## GaIn7P8 (space group F-43m)
hybrid DFT (HSE06) results
least vertical distance from the electrons' band to the next, near its edge, in HSE06, up to 5 eV: 0.65 eV